{"compound": "orthorhombic Pd4Se", "space_group": "Fdd2, #43", "method": "DFT (r2SCAN)", "E_above_hull [meV atom⁻¹]": 83, "crystal binding energy relative to isolated atoms [eV/atom]": 3.88, "DOS(EF) [per eV per atom]": 0.50, "unrenormalised electronic heat capacity coefficient [mJ/(mol K²)]": 5.85, "density [g/cm3]": 10.49, "experimental value": "Pd4Se (P-421c): density = 10.74 g/cm³ (pycnometry)"}
{"compound": "tetragonal In2Pt9Y", "space_group": "P4/mmm, #123", "method": "DFT (r2SCAN)", "E_above_hull [meV atom⁻¹]": 1, "crystal binding energy relative to isolated atoms [eV/atom]": 5.65, "DOS(EF) [per eV per atom]": 0.73, "unrenormalised electronic heat capacity coefficient [mJ/(mol K²)]": 20.5, "density [g/cm3]": 17.39, "E_form (SOC) [eV/atom]": -0.606}
{"compound": "rhombohedral C2KNiO6", "space_group": "R-3, #148", "method": "r2SCAN+U", "E_above_hull [meV atom⁻¹]": 54, "DOS(EF) [per eV per atom]": 0.19, "unrenormalised electronic heat capacity coefficient [mJ/(mol K²)]": 4.4, "density [g/cm3]": 2.97}
{"compound": "MnPd4Pt", "space_group": "P2/m", "method": "DFT (r2SCAN)", "E_above_hull [meV atom⁻¹]": 28, "crystal binding energy relative to isolated atoms [eV/atom]": 4.49, "DOS(EF) [per eV per atom]": 1.14, "unrenormalised electronic heat capacity coefficient [mJ/(mol K²)]": 16.14, "density [g/cm3]": 12.54, "E_form (SOC) [eV/atom]": -0.263}
{"compound": "orthorhombic AlAu2La6", "space_group": "Immm, #71", "method": "DFT (r2SCAN)", "E_above_hull [meV atom⁻¹]": 66, "crystal binding energy relative to isolated atoms [eV/atom]": 4.25, "DOS(EF) [per eV per atom]": 1.15, "unrenormalised electronic heat capacity coefficient [mJ/(mol K²)]": 24.30, "density [g/cm3]": 7.28, "E_form (SOC) [eV/atom]": -0.484}
{"compound": "Hf2ZrZn9", "space_group": "R-3m", "method": "DFT (r2SCAN)", "E_above_hull [meV atom⁻¹]": 5, "crystal binding energy relative to isolated atoms [eV/atom]": 2.90, "DOS(EF) [per eV per atom]": 0.48, "unrenormalised electronic heat capacity coefficient [mJ/(mol K²)]": 13.6, "density [g/cm3]": 9.15, "E_form (SOC) [eV/atom]": -0.266}
{"compound": "rhombohedral GeSc2Te", "space_group": "R-3m, #166", "method": "DFT (r2SCAN)", "E_above_hull [meV atom⁻¹]": 20, "crystal binding energy relative to isolated atoms [eV/atom]": 4.73, "DOS(EF) [per eV per atom]": 0.13, "unrenormalised electronic heat capacity coefficient [mJ/(mol K²)]": 1.24, "density [g/cm3]": 5.15, "E_form (SOC) [eV/atom]": -1.180}
{"compound": "orthorhombic CPuRu2Si", "space_group": "Cmcm, #63", "method": "DFT (r2SCAN)", "E_above_hull [meV atom⁻¹]": 0.0, "crystal binding energy relative to isolated atoms [eV/atom]": 6.17, "DOS(EF) [per eV per atom]": 0.80, "unrenormalised electronic heat capacity coefficient [mJ/(mol K²)]": 9.45, "density [g/cm3]": 10.64, "E_form (SOC) [eV/atom]": -0.552}